Computed values

Ibam V6Si5(010) on I41md NbP(103) by r2SCAN+rVV10 => interfacial work of separation 3.17 J m-2, shortest interatomic distance across the interface 2.23 Å, ΔΦ (V6Si5 relative to NbP) -0.58 eV
P63/mmc AlTi4N3(0001) on I4/mmm Sr4P2O(001) by r2SCAN+rVV10 (remark: this method failed a lab check: work of separation) => interfacial work of separation 1.33 J m-2
yttrium fluoride (010) (β-YF3 structure) with a rhodium (001) overlayer by r2SCAN+rVV10 (remark: this method failed a lab check: a work of adhesion's change between two substrates) => interfacial work of separation 0.57 J m-2, work of adhesion (limited to the metal's work of cohesion) 0.57 J m-2, contact angle (CA) 145 °
Pm-3n Mo3Ga(100) on P63mc CdS(11-20) by r2SCAN+rVV10 (remark: this method failed a lab check: work of separation) => interfacial work of separation 2.14 J m-2
Ta-terminated tantalum nitride (0001) (tungsten carbide structure) with a thallium (0001) overlayer by r2SCAN+rVV10 => interfacial work of separation 2.34 J m-2, work of adhesion (limited to the metal's work of cohesion) 0.94 J m-2, contact angle (CA) 0 °, film–substrate separation 2.55 Å
tetragonal zirconia (101)/yttrium iodide (0001) junction by r2SCAN+rVV10 => interfacial work of separation 0.320 J m-2, shortest interatomic distance across the interface 3.16 Å, dipole potential step across the interface 0.466 eV
InGaP2 (100) [zincblende (110)]/barium stannate (100) junction, fit 2 by r2SCAN+rVV10 => interfacial work of separation 1.04 J m-2, shortest interatomic distance across the interface 2.17 Å, dipole potential step across the interface 0.734 eV
aluminum arsenide (110)/cadmium cyanamide (11-20) junction by r2SCAN+rVV10 => interfacial work of separation 1.37 J m-2, shortest interatomic distance across the interface 1.91 Å, dipole potential step across the interface 1.46 eV